Computed values

Q: What does r2SCAN+rVV10 with HSE06 band edges give for Cl on S's site in Ba2P2S6 (P21/c) (site 4e at 0.14 0.21 0.96)?
A: The ε(0/-) − Ev is 2.22 eV and the Ec − ε(0/-) is 2.08 eV.

Q: What does DFT (r2SCAN) give for KIr4O8 (I4/m)?
A: The ⟨V_Bader⟩(K) is 19.0 Å3, the ⟨V_Bader⟩(Ir) is 12.7 Å3 and the ⟨V_Bader⟩(O) is 11.1 Å3.